Calculated properties

Task: estimate the DFT (r2SCAN) result for Ba₂WO₃F₄ (space group Cc, No. 9).
Answer: average vibrational frequency of the barium atoms 97 cm^-1, average vibrational frequency of the tungsten atoms 202 cm^-1, average vibrational frequency of the oxygen atoms 473 cm^-1 and average vibrational frequency of the fluorine atoms 239 cm^-1

Task: estimate the r2SCAN+rVV10 result for Cu2CdSnTe4 (space group I-42m).
Answer: first moment of the normalized phonon density of states 115 cm^-1, Debye temperature θD from the average phonon frequency 221 K, largest phonon band gap 0 cm^-1, ZPE 21.5 meV atom⁻¹ and mass-specific isochoric heat capacity at 298 K 0.223 J/(g K)

Q: What does DFT (r2SCAN) give for SrIr₂Ge₂ (space group I4/mmm, No. 139)?
A: The average vibrational frequency of the strontium atoms is 124 cm^-1, the average vibrational frequency of the iridium atoms is 126 cm^-1 and the average vibrational frequency of the germanium atoms is 203 cm^-1.

Q: What does r2SCAN+rVV10 give for C₇H₇CoNO₆ (space group C2/c, No. 15)?
A: The average vibrational frequency of the nitrogen atoms is 732 cm^-1, the average vibrational frequency of the hydrogen atoms is 1705 cm^-1, the average vibrational frequency of the cobalt atoms is 191 cm^-1, the average vibrational frequency of the carbon atoms is 910 cm^-1 and the average vibrational frequency of the oxygen atoms is 467 cm^-1.

Q: What does DFT (r2SCAN) give for PbTi₂O₅ (space group Pmmn, No. 59)?
A: The average vibrational frequency of the lead atoms is 69 cm^-1, the average vibrational frequency of the titanium atoms is 348 cm^-1 and the average vibrational frequency of the oxygen atoms is 407 cm^-1.

Task: estimate the DFT (r2SCAN) result for RhSb2 (space group P21/c).
Answer: average vibrational frequency of the rhodium atoms 177 cm^-1 and average vibrational frequency of the antimony atoms 143 cm^-1

Task: estimate the DFT (r2SCAN) result for LiTi2(PO4)3 (space group R-3c).
Answer: average vibrational frequency of the lithium atoms 186 cm^-1, average vibrational frequency of the titanium atoms 329 cm^-1, average vibrational frequency of the phosphorus atoms 643 cm^-1 and average vibrational frequency of the oxygen atoms 507 cm^-1

Task: estimate the r2SCAN+rVV10 result for Ba2ZnBiAs (space group P21/m).
Answer: average vibrational frequency of the barium atoms 78 cm^-1, average vibrational frequency of the zinc atoms 131 cm^-1, average vibrational frequency of the bismuth atoms 65 cm^-1 and average vibrational frequency of the arsenic atoms 139 cm^-1

Q: What does DFT (r2SCAN) give for Nd₂SnS₅ (space group Pbam, No. 55)?
A: The first moment of the normalized phonon density of states is 188 cm^-1, the Debye temperature θD from the average phonon frequency is 361 K, the largest phonon band gap is 0 cm^-1, the ZPE is 35.0 meV atom⁻¹ and the mass-specific isochoric heat capacity at 298 K is 0.325 J/(g K).

Q: What does DFT (r2SCAN) give for BaPdSi₃ (space group I4mm, No. 107)?
A: The average vibrational frequency of the barium atoms is 108 cm^-1, the average vibrational frequency of the palladium atoms is 131 cm^-1 and the average vibrational frequency of the silicon atoms is 228 cm^-1.

Q: What does r2SCAN+rVV10 give for Tl₂ZrS₃ (space group P2₁/m, No. 11)?
A: The average vibrational frequency of the thallium atoms is 46 cm^-1, the average vibrational frequency of the zirconium atoms is 152 cm^-1 and the average vibrational frequency of the sulfur atoms is 218 cm^-1.

Q: What does r2SCAN+U give for FeScIn₂O₆ (space group R3, No. 146)?
A: The average vibrational frequency of the iron atoms is 245 cm^-1, the average vibrational frequency of the scandium atoms is 284 cm^-1, the average vibrational frequency of the indium atoms is 170 cm^-1 and the average vibrational frequency of the oxygen atoms is 424 cm^-1.

Task: estimate the DFT (r2SCAN) result for Heusler Co₂MnGa.
Answer: average vibrational frequency of the cobalt atoms 215 cm^-1, average vibrational frequency of the manganese atoms 235 cm^-1 and average vibrational frequency of the gallium atoms 196 cm^-1

Task: estimate the r2SCAN+U result for neodymium manganite (NdMnO₃) (space group Pnma, No. 62).
Answer: first moment of the normalized phonon density of states 323 cm^-1, Debye temperature θD from the average phonon frequency 620 K, largest phonon band gap 0 cm^-1, ZPE 60.1 meV atom⁻¹ and mass-specific isochoric heat capacity at 298 K 0.404 J/(g K)

Task: estimate the DFT (r2SCAN) result for NiPd₃S₄ (space group P4₂/m, No. 84).
Answer: first moment of the normalized phonon density of states 244 cm^-1, Debye temperature θD from the average phonon frequency 468 K, largest phonon band gap 78 cm^-1, ZPE 45.4 meV atom⁻¹ and mass-specific isochoric heat capacity at 298 K 0.345 J/(g K)

Task: estimate the r2SCAN+rVV10 result for Ga₃AlSb₄ (space group P4̄3m, No. 215).
Answer: average vibrational frequency of the gallium atoms 163 cm^-1, average vibrational frequency of the aluminum atoms 283 cm^-1 and average vibrational frequency of the antimony atoms 128 cm^-1